DFT results

r2SCAN+rVV10 run on orthorhombic EuYbInS4 (Pnma) finished: quadrupole coupling size (In) = 106 MHz, highest NQR line (In) = 17.3 MHz
DFT (r2SCAN) run on hexagonal Sc2Cu3Si (P63/mmc) finished: quadrupole coupling size (Cu) = 14.4 MHz, highest NQR line (Cu) = 7.25 MHz, field gradient Vzz (Si) = 1.03 ×10²¹ V/m², field gradient's asymmetry (Si) = 0.00
DFT (r2SCAN) run on tetragonal HfPdGa2 (P4/mmm) finished: quadrupole coupling size (Pd) = 6.70 MHz, highest NQR line (Pd) = 2.01 MHz, field gradient Vzz (Ga) = 7.85 ×10²¹ V/m², field gradient's asymmetry (Ga) = 0.28, quadrupole coupling size (Ga) = 32.5 MHz, highest NQR line (Ga) = 16.4 MHz
DFT (r2SCAN) run on tetragonal MoRh6Ga (P4/mmm) finished: quadrupole coupling size (Ga) = 4.34 MHz, highest NQR line (Ga) = 2.17 MHz
DFT (r2SCAN) run on hexagonal barium hydroxybromide (Ba(OH)Br) (P63mc) finished: quadrupole coupling size (O) = 8.00 MHz, highest NQR line (O) = 2.40 MHz, field gradient Vzz (H) = 4.41 ×10²¹ V/m², field gradient's asymmetry (H) = 0.00, quadrupole coupling size (H) = 0.305 MHz, highest NQR line (H) = 0.228 MHz
DFT (r2SCAN) run on rhombohedral ScHf2TaCo8 (R3m) finished: quadrupole coupling size (Ta) = 411 MHz, highest NQR line (Ta) = 88.1 MHz
DFT (r2SCAN) run on rhombohedral Ca3LaRhO6 (R-3c) finished: quadrupole coupling size (O) = 5.24 MHz, highest NQR line (O) = 1.54 MHz
r2SCAN+U run on monoclinic Sr2CrMoO6 (P21/c) finished: quadrupole coupling size (Cr) = 11.4 MHz, highest NQR line (Cr) = 5.89 MHz, field gradient Vzz (Mo) = 9.39 ×10²¹ V/m², field gradient's asymmetry (Mo) = 0.06, quadrupole coupling size (Mo) = 5.00 MHz, highest NQR line (Mo) = 1.50 MHz
r2SCAN+rVV10 run on rhombohedral K3Sc3CrTe8 (R-3m) finished: quadrupole coupling size (Sc) = 3.99 MHz, highest NQR line (Sc) = 0.780 MHz, field gradient Vzz (Cr) = -1.16 ×10²¹ V/m², field gradient's asymmetry (Cr) = 0.05, quadrupole coupling size (Cr) = 4.22 MHz, highest NQR line (Cr) = 2.11 MHz
r2SCAN+rVV10 run on triclinic RbPuGeSe4 (P-1) finished: quadrupole coupling size (Ge) = 11.4 MHz, highest NQR line (Ge) = 1.85 MHz
DFT (r2SCAN) run on tetragonal La2Au4GaSn3 (P-4m2) finished: quadrupole coupling size (Ga) = 22.2 MHz, highest NQR line (Ga) = 11.1 MHz
DFT (r2SCAN) run on hexagonal CeRhPbH2 (P63/mmc) finished: quadrupole coupling size (H) = 0.062 MHz, highest NQR line (H) = 0.046 MHz
DFT (r2SCAN) run on orthorhombic LaIrZn2 (Cmcm) finished: quadrupole coupling size (Zn) = 9.90 MHz, highest NQR line (Zn) = 2.93 MHz
DFT (r2SCAN) run on CrCoNi6 (Amm2) finished: quadrupole coupling size (Co) = 31.1 MHz, highest NQR line (Co) = 6.66 MHz
r2SCAN+U run on trigonal KNaNpBr6 (P-31c) finished: quadrupole coupling size (Na) = 0.261 MHz, highest NQR line (Na) = 0.130 MHz, field gradient Vzz (Br) = 11.6 ×10²¹ V/m², field gradient's asymmetry (Br) = 0.45, quadrupole coupling size (Br) = 86.9 MHz, highest NQR line (Br) = 44.9 MHz
DFT (r2SCAN) run on tetragonal CaPdIn6 (P4/mmm) finished: quadrupole coupling size (Pd) = 14.6 MHz, highest NQR line (Pd) = 4.37 MHz
DFT (r2SCAN) run on tetragonal La7Pd2Zn (P4/mbm) finished: quadrupole coupling size (Zn) = 0.750 MHz, highest NQR line (Zn) = 0.225 MHz
DFT (r2SCAN) run on tetragonal BaZn2Al2 (I4/mmm) finished: quadrupole coupling size (Zn) = 0.882 MHz, highest NQR line (Zn) = 0.265 MHz, field gradient Vzz (Al) = -1.42 ×10²¹ V/m², field gradient's asymmetry (Al) = 0.00, quadrupole coupling size (Al) = 5.03 MHz, highest NQR line (Al) = 1.51 MHz
DFT (r2SCAN) run on InAlN2 (Pmc21) finished: quadrupole coupling size (Al) = 2.98 MHz, highest NQR line (Al) = 0.815 MHz
r2SCAN+rVV10 run on monoclinic Rb4H2IBr (P2/m) finished: quadrupole coupling size (Br) = 29.5 MHz, highest NQR line (Br) = 14.9 MHz
DFT (r2SCAN) run on rhombohedral Ba2Mg3Zn (R-3m) finished: quadrupole coupling size (Mg) = 1.81 MHz, highest NQR line (Mg) = 0.526 MHz, field gradient Vzz (Zn) = 0.54 ×10²¹ V/m², field gradient's asymmetry (Zn) = 0.00, quadrupole coupling size (Zn) = 1.58 MHz, highest NQR line (Zn) = 0.474 MHz
DFT (r2SCAN) run on monoclinic CrNb2Te4 (C2/m) finished: quadrupole coupling size (Nb) = 24.9 MHz, highest NQR line (Nb) = 4.14 MHz
r2SCAN+rVV10 run on monoclinic BiInS3 (P21/m) finished: quadrupole coupling size (In) = 65.4 MHz, highest NQR line (In) = 10.6 MHz
DFT (r2SCAN) run on CaScSi3O8(OH) (P-1) finished: quadrupole coupling size (Sc) = 9.49 MHz, highest NQR line (Sc) = 1.85 MHz, field gradient Vzz (H) = 2.59 ×10²¹ V/m², field gradient's asymmetry (H) = 0.15, quadrupole coupling size (H) = 0.179 MHz, highest NQR line (H) = 0.141 MHz